{"compound": "Ag₂Cl₅INa₄", "space_group": "C2/m", "method": "DFT-PBEsol", "cell volume [Å³]": 546.5, "number of atoms in the cell": 24}
{"compound": "barium mercury selenide BaHgSe₂", "space_group": "Pmc2₁", "method": "r²SCAN+rVV10", "unit-cell volume (16 atoms) [Å³]": 496.5}
{"compound": "K7NaO4", "space_group": "Imm2", "method": "DFT-r2SCAN", "unit cell volume (24 atoms) [Å³]": 581.7}
{"compound": "B₅GaP₆", "space_group": "P31m", "method": "DFT-r2SCAN", "volume of the conventional unit cell [Å³]": 154.8, "number of formula units Z": 1, "volume per atom [Å³]": 12.90}
{"compound": "lanthanum indium germanide La₃In₂Ge", "space_group": "P-3m1", "method": "DFT-r2SCAN", "unit-cell volume [Å³]": 175.0, "number of formula units Z": 1}
{"compound": "Sr2SnZrO6", "space_group": "Pmm2", "method": "MACE-MPA-0 (machine-learned potential)", "unit cell volume [Å³]": 143.5, "number of formula units Z": 1}
{"compound": "Sr₂LaZn₃ intermetallic", "space_group": "Cmmm", "method": "DFT-r2SCAN", "volume of the unit cell (Z = 4) [Å³]": 678.5}
{"compound": "barium copper chromium fluoride Ba₂CuCr₂F₁₄", "space_group": "C2/c", "method": "r²SCAN+U", "volume of the conventional unit cell (76 atoms) [Å³]": 1074, "volume per atom [Å³]": 14.13}
{"compound": "hafnium zirconium nitride Hf₃ZrN₄", "space_group": "Cm", "method": "SevenNet-l3i5 (machine-learned potential)", "cell volume [Å³]": 189.3, "number of formula units Z": 2}
{"compound": "Mg₄PdCu intermetallic", "space_group": "I422", "method": "BEEF-vdW", "conventional cell volume (12 atoms) [Å³]": 228.1}
{"compound": "GeMg₄O₈Si", "space_group": "P3m1", "method": "DFT-PBEsol", "cell volume [Å³]": 150.7, "number of formula units Z": 1}
{"compound": "Hg₂MgSSe₂", "space_group": "P3m1", "method": "DFT-PBEsol", "cell volume V [Å³]": 128.1, "number of atoms in the cell": 6}
{"compound": "Nb₂W₃ intermetallic", "space_group": "Fmmm", "method": "PET-MAD-S 1.6 (machine-learned potential)", "unit cell volume (Z = 4) [Å³]": 334.7}
{"compound": "zinc cadmium tin oxide ZnCd₂Sn₃O₆", "space_group": "Cm", "method": "DFT-PBEsol", "unit cell volume [Å³]": 422.2, "number of atoms in the cell": 24, "volume per atom [Å³]": 17.59}
{"compound": "IrAl₃ intermetallic", "space_group": "Pmm2", "method": "DFT-PBE", "cell volume V (Z = 1) [Å³]": 58.53}
{"compound": "indium iron oxide InFeO₂", "space_group": "Fddd", "method": "PBE+U", "unit cell volume (64 atoms) [Å³]": 816.0}